First-principles data

| compound | space group | theory | average volume per atom [Å³/atom] |
|---|---|---|---|
| strontium zinc oxysulfide | P63mc | r2SCAN | 19.3 |
| TlSiP | R3m | PET-MAD-S 1.6 (machine-learned potential) | 24.8 |